Calculated properties

A (131)-oriented surface of Ni₅Si in #65 (top layer Ni₅Si, then Ni₅Si) was studied in DFT-r2SCAN, where its surface energy equals 2.05 J/m².